Calculated properties

formula; symmetry; theory; ρ [g/cm^3]; E_compound − E_competing phases [meV atom⁻¹]; E_coh [eV atom⁻¹]; DOS at EF [per eV per atom]
tetragonal Fe8C; I4/mmm; r²SCAN; 7.58; 54; 4.94; 0.46